r2SCAN run on Ca3AlN3 (P4/mmm), +2% uniaxial strain along [001] finished: average lateral strain = -0.543 %
r2SCAN run on triclinic CoNi7Si8 (P-1, #2), at a temperature of 300 K (remark: metallic, and in good metals electrons carry most of the heat; the lattice part leaves out scattering by electrons, so may be too high) finished: lattice thermal conductivity along the a axis within a single 100 nm grain = 6.8 W/m-K, phonon thermal conductivity in the b direction inside one 100 nm grain = 6.7 W/m-K, intragranular κ_lat along the c axis (grain size 100 nm) = 6.3 W/m-K
r2SCAN run on hexagonal AcHSe (P63/mmc, #194) finished: n(Ac 6d) per atom summed over filled states = 1.8, n(Ac 5f) per atom summed over filled states = 0.4, DOS-weighted average of E − E_VBM over occupied Ac 5f states = -1.30 eV, n(H 1s) per atom summed over filled states = 1.1, DOS-weighted average of E − E_VBM over occupied H 1s states = -1.29 eV, n(Se 4p) per atom summed over filled states = 4.5
PBEsol run on monoclinic Ta5Mo2 (C2/m, #12) finished: bulk elastic modulus = 226 GPa
HSE06 + spin-orbit coupling run on monoclinic indium(III) selenide (In2Se3) (Cc, #9), holes in the valence band finished: thermoelectric power at 900 K and a carrier density of 1e+18 cm⁻³ = 677 μV K⁻¹, thermoelectric power at 900 K and a carrier density of 1e+19 cm⁻³ = 480 μV K⁻¹, thermoelectric power at 900 K and a carrier density of 1e+20 cm⁻³ = 288 μV K⁻¹, thermoelectric power at 900 K and a carrier density of 1e+21 cm⁻³ = 123 μV K⁻¹
r2SCAN run on tetragonal Ca6Al2N (I4/mmm, #139) finished: magnitude of the N quadrupole coupling constant = 0.071 MHz, highest ν_NQR(N) = 0.053 MHz
r2SCAN+rVV10 with HSE06 band edges run on Bi2Se2S (R3m), N on Se's site, site 3a at 0 0 0.39, in the growth that favours it most (remark: further charges may be stable) finished: midgap formation energy = 3.00 eV
r2SCAN+rVV10 shifted to the HSE06 gap run on C8H8CoN4O2S2 (P21/c) finished: long-wavelength refractive index = 1.94, ion-clamped dielectric constant = 3.77, index of refraction at 589 nm = 2.04, birefringence Δn at long wavelengths = 0.614, birefringence value (Δn) at λ = 589 nm = 0.732, Abbe no. = 11